Computed values

- WC-type ZrSe (P-6m2, hexagonal): MS1 unit cell volume (Z = 1) 40.05 Å³, volume per atom 20.03 Å³
- orthorhombic SnSi2O6 (C222, orthorhombic): PBE unit cell volume (Z = 2) 295.9 Å³, volume per atom 16.44 Å³
- orthorhombic Ho3Tl5 (Cmcm, orthorhombic): r2SCAN unit cell volume 835.8 Å³, number of atoms in the cell 32, volume per atom 26.12 Å³
- hexagonal Hf3Zr3PdSb2 (P-62m, hexagonal): PET-OMAD-S (machine-learned potential) unit cell volume 188.7 Å³, number of atoms in the cell 9